We ran GGA-PBEsol on rock-salt ScS [Fm$\bar{3}$m, no. 225] and found that its mean linear thermal expansion coefficient at 300 K is 12.38 10⁻⁶/K, its mean Grüneisen parameter at 300 K is 1.871, its heat capacity at constant pressure at 300 K is 46.28 J/(mol K) and its entropy at 298.15 K is 52.30 J/(mol K).
When CuAg5 [C2/m] is calculated with r²SCAN, the energy above hull is 59 meV/atom, the cohesive energy is 2.98 eV/atom, the states at Fermi level is 0.26 per eV per atom, the unenhanced Sommerfeld coefficient is 3.66 mJ/(mol K²) and the density is 10.19 g/cm³.
When Rh$_{2}$TbB$_{2}$C [I4/mmm, no. 139] is calculated with r²SCAN, the energy above hull is 0.0 meV/atom, the states at Fermi level is 0.33 per eV per atom, the unenhanced Sommerfeld coefficient is 4.68 mJ/(mol K²) and the density is 8.99 g/cm³.
We ran r2SCAN+rVV10 on NaCl-type LaSb and found that its vibrational entropy (50 K) is 13.2 J/(mol K), its vibrational entropy (100 K) is 36.8 J/(mol K), its vibrational entropy (200 K) is 67.8 J/(mol K), its vibrational entropy (298 K) is 87.0 J/(mol K), its vibrational entropy (600 K) is 121.6 J/(mol K) and its vibrational entropy (1000 K) is 147.0 J/(mol K).